r2SCAN run on Ca3Cu4Zn4 (I-43m) finished: plasma frequency = 3.56 eV, rms Fermi velocity = 5.15 ×10⁵ m/s, resistivity times mean free path = 22.5 ×10⁻¹⁶ Ω m²
r2SCAN+rVV10 run on InSn₂Te₄ (No. 122) finished: permittivity at 633 nm (ε1) = 5.6, permittivity at 633 nm (ε2) = 15
HSE06 run on Al₂NiY (No. 63) finished: formation energy = -0.7 eV/atom
PBEsol, with the gap widened to HSE06's run on ordered Cd₀.₅Zn₀.₅GeP₂ (No. 82) finished: electronic permittivity with the gap widened to HSE06's = 10.2, static permittivity with the gap widened to HSE06's = 12.2